DFT results

[r²SCAN] Co2Mg3Ce2 (No. 65): cell volume V (14 atoms) = 293.4 Å³, volume per atom = 20.96 Å³
[r²SCAN] Zn3Hg3S5Se (No. 156) (remark: doubtful: two programs disagree under PBEsol): conventional cell volume = 278.1 Å³, number of formula units Z = 1
[PET-MAD-S 1.6+D3(BJ) (machine-learned potential)] Sn2SiGe3Se12 (No. 1): conventional cell volume (18 atoms) = 497.8 Å³
[PBEsol] Ag2BaSe2 (No. 139): unit-cell volume = 237.6 Å³, number of formula units Z = 2, volume per atom = 23.76 Å³
[r²SCAN] Al3W (No. 12): volume of the conventional unit cell (32 atoms) = 478.7 Å³
[SCAN] RuMoVTi (No. 216): unit cell volume (16 atoms) = 228.2 Å³
[PBE+D3(BJ)] MoNbS2Se2 (No. 156): unit cell volume (6 atoms) = 114.6 Å³
[vdW-DF-cx] Bi2Tl (No. 191): conventional cell volume (3 atoms) = 95.90 Å³
[r²SCAN] NbScO4 (No. 141): cell volume (24 atoms) = 313.3 Å³
[r²SCAN] Sn2Ni3Sb (No. 123): volume of the unit cell = 98.02 Å³, number of formula units Z = 1
[r2SCAN+rVV10] HgDy4Se2 (No. 63): cell volume V = 725.8 Å³, number of atoms in the cell = 28, volume per atom = 25.92 Å³
[LDA] Na3InSe2 (No. 47): unit cell volume = 175.1 Å³, number of formula units Z = 1
[PBEsol] CoHf2N (No. 63): volume of the conventional unit cell (Z = 4) = 216.6 Å³
[r²SCAN] Ir3Pu4Li (No. 229): unit-cell volume = 330.9 Å³, number of atoms in the cell = 16
[PBEsol] Sr4YSc7O16 (Pm): volume of the unit cell (28 atoms) = 350.5 Å³
[r2SCAN+rVV10] PtPbBr6 (No. 148): cell volume V (hexagonal axes, 24 atoms) = 734.4 Å³
[optB88-vdW] In2CdSe2Te2 (No. 5): unit-cell volume (14 atoms) = 460.8 Å³, volume per atom = 32.92 Å³
[SCAN+rVV10] PtAuPb2 (R-3m): cell volume V (hexagonal axes) = 280.7 Å³, number of formula units Z = 3
[HSE06] alpha′-CaB2H8: cell volume V (44 atoms) = 452.8 Å³, volume per atom = 10.29 Å³
[r²SCAN] iodide of Millon's base (Hg2NI): volume of the conventional unit cell (16 atoms) = 457.3 Å³
[r²SCAN] Ag (No. 225): unit-cell volume = 69.17 Å³, number of atoms in the cell = 4
[PBE] SnGe3Si8 (Cm): unit cell volume = 534.9 Å³, number of formula units Z = 2
[PBEsol] Cu2NiRh (No. 166): volume of the unit cell (hexagonal axes, 12 atoms) = 141.7 Å³
[SevenNet-l3i5 (machine-learned potential)] NbNaO3 (No. 160): unit cell volume (hexagonal axes) = 196.0 Å³, number of formula units Z = 3, volume per atom = 13.07 Å³
[SevenNet-0 (machine-learned potential)] PtTaSi (No. 62): cell volume V (12 atoms) = 185.0 Å³, volume per atom = 15.41 Å³
[r²SCAN] NbAgN2 (No. 166): volume of the conventional unit cell (hexagonal axes) = 161.4 Å³, number of formula units Z = 3
[r2SCAN+rVV10] NpCaKCl6 (No. 163): unit cell volume = 565.9 Å³, number of formula units Z = 2
[HSE06] ordered Al2Se1.5S1.5 (No. 1): unit cell volume = 238.2 Å³, number of atoms in the cell = 10
[r²SCAN] In2YCsBr6 (No. 146): unit cell volume (hexagonal axes) = 1238 Å³, number of formula units Z = 3
[r²SCAN] In2MgSe4 (No. 111): volume of the conventional unit cell (7 atoms) = 201.0 Å³
[PET-MAD-S 1.6 (machine-learned potential)] Sn2AgAuPd (No. 156): volume of the unit cell (Z = 1) = 103.9 Å³
[PBEsol] PtNi5Fe (No. 44): cell volume V = 158.2 Å³, number of formula units Z = 2